DFT results

Crystal, Symmetry, Theory, 450 nm reflectance [%], 550 nm reflectance [%], 633 nm reflectance [%], 650 nm reflectance [%]
PrTi2Al20, Fd-3m, r²SCAN, 66, 70, 72, 73
Hf5NiSb3, P63/mcm, r²SCAN, 46, 52, 52, 51
Ba2In2SnBi4, C2/m, r²SCAN+rVV10, 52, 56, 55, 55
Pd4CuZn8, Pmm2, r²SCAN, 55, 63, 71, 72
ordered Ba0.5Ca0.5B6, Fm-3m, r²SCAN, 32, 33, 30, 29
Zr4ZnIn, C2/m, r²SCAN, 55, 49, 52, 52
Sc5Ni2, C2/c, r²SCAN, 47, 51, 54, 55
D03 Fe3Ni, -, r²SCAN, 55, 63, 61, 62
LaSc2Zn, P4/mmm, r²SCAN, 60, 61, 55, 56
Sc4Pd2PtAg, R-3m, r²SCAN, 25, 41, 59, 61
Mg14ZrSn, P-6m2, r²SCAN, 77, 74, 77, 77
Mg2Pd3Pt3, Pmmm, r²SCAN, 61, 63, 62, 63
SrMgAuGa2, Imm2, r²SCAN, 60, 63, 53, 51
ScIr2Al2, P4/mbm, r²SCAN, 47, 50, 52, 54
VAlGe, P4/nmm, r²SCAN, 50, 44, 49, 49
BaYPt10, Pmmm, r²SCAN, 59, 64, 65, 65
Ta3Si, I-4, r²SCAN, 51, 53, 56, 56
Ba2Ga4SnGe3, P-4m2, r²SCAN, 61, 56, 54, 54
Au11Bi3, Immm, r²SCAN, 62, 69, 70, 70
Mg4Ag5Au, C2/m, r²SCAN, 77, 73, 74, 75
V6CoAs, Pm-3, r²SCAN, 62, 64, 65, 66